ScWB2 (P2/c) by DFT-r2SCAN → reflectivity at 450 nm 48 %, reflectivity at 550 nm 47 %, reflectivity at 633 nm 49 %, reflectivity at 650 nm 49 %